Within SevenNet-l3i5 (machine-learned potential), tetragonal Ba2 Fe1 O6 Ta1 (space group P4/mmm, tetragonal) is found to have a unit cell volume of 139.1 Å³ and a number of formula units Z of 1.
Within DFT (PBEsol), rhombohedral Cd1 Te2 Zn1 (space group R3m, rhombohedral) is found to have a unit cell volume (hexagonal axes) of 744.6 Å³ and a number of formula units Z of 6.
Within vdW-DF3-opt2, monoclinic Cl2 I2 In1 Na1 Rb2 (space group P2/m, monoclinic) is found to have a unit cell volume (Z = 1) of 301.1 Å³.
Within DFT-LDA, cubic ordered ScAl0.5Ga0.5 (space group Fm-3m, cubic) is found to have a unit cell volume (16 atoms) of 284.5 Å³.
trigonal C1 Hf1 Mo1 (space group P31m, trigonal) was studied in PET-MAD-S 1.6 (machine-learned potential), where its unit cell volume (9 atoms) equals 126.7 Å³.
Within PBE+D3(BJ)-ATM, rock salt YbSe (space group Fm-3m, cubic) is found to have a unit cell volume of 191.7 Å³ and a number of formula units Z of 4.
Within r2SCAN meta-GGA, BaSe2S (space group P-421m) is found to have a unit cell volume (Z = 2) of 225.4 Å³ and a volume per atom of 28.18 Å³.
cubic B3 Ga1 P4 (space group P-43m, cubic) was studied in MS2, where its unit cell volume equals 109.8 Å³ and its number of formula units Z equals 1.
B1 ZrC was studied in DFT (PBE), where its unit cell volume (8 atoms) equals 103.8 Å³.
monoclinic Ag1 F63 Sb16 Zn8 (space group Cm, monoclinic) was studied in rev-vdW-DF2, where its unit cell volume equals 2633 Å³, its number of formula units Z equals 2 and its volume per atom equals 14.96 Å³.
tetragonal Br1 Cs2 I1 Na2 O1 (space group I4mm, tetragonal) was studied in r²SCAN+D3(BJ)-ATM, where its unit cell volume equals 446.3 Å³, its number of formula units Z equals 2 and its volume per atom equals 31.88 Å³.
Within DFT (PBEsol), rock salt ZnSe is found to have a unit cell volume (Z = 4) of 146.0 Å³.
Within HSE06 hybrid DFT, rhombohedral Cs1 O8 Ta3 (space group R-3c, rhombohedral) is found to have a unit cell volume (hexagonal axes, 144 atoms) of 2795 Å³ and a volume per atom of 19.41 Å³.
hexagonal Ge2 Pt1 Ti6 (space group P-62m, hexagonal) was studied in HSE06 hybrid DFT, where its unit cell volume (Z = 1) equals 146.2 Å³.
Within PET-OMat-S (machine-learned potential), tetragonal Er1 Mg8 Sr3 (space group P-4m2, tetragonal) is found to have a unit cell volume (Z = 1) of 355.6 Å³.
monoclinic Hf2 Nb1 S5 Te1 (space group Cm, monoclinic) was studied in r²SCAN+D3(BJ), where its unit cell volume (18 atoms) equals 409.0 Å³ and its volume per atom equals 22.72 Å³.
orthorhombic C3H20N4S10 (space group Fmm2, orthorhombic) was studied in HSE06+D3, where its unit cell volume (Z = 4) equals 2059 Å³ and its volume per atom equals 13.91 Å³.
orthorhombic Cu3 Si3 Ti1 (space group Cmcm, orthorhombic) was studied in r2SCAN meta-GGA, where its unit cell volume equals 357.8 Å³ and its number of atoms in the cell equals 28.
Within r2SCAN meta-GGA, CeAu2Sn (space group Fm-3m) is found to have a unit cell volume (Z = 4) of 364.8 Å³.
Ga2PSb (space group Cm) was studied in HSE06 hybrid DFT, where its unit cell volume equals 389.0 Å³ and its number of atoms in the cell equals 16.
hexagonal Ga2 Ru3 Sr1 (space group P6/mmm, hexagonal) was studied in DFT (PBEsol), where its unit cell volume (Z = 1) equals 103.9 Å³.
tetragonal Al2 Ba4 Nb1 O12 Ta1 (space group I4/mmm, tetragonal) was studied in r²SCAN+rVV10, where its unit cell volume equals 510.2 Å³ and its number of formula units Z equals 2.
cubic Na1 Sn2 (space group Fd-3m, cubic) was studied in DFT (PBEsol), where its unit cell volume (Z = 16) equals 1397 Å³ and its volume per atom equals 29.11 Å³.
rhombohedral Br6 Ni1 Pt1 (space group R-3, rhombohedral) was studied in HSE06 hybrid DFT (remark: not the ground state), where its unit cell volume (hexagonal axes, Z = 3) equals 604.3 Å³.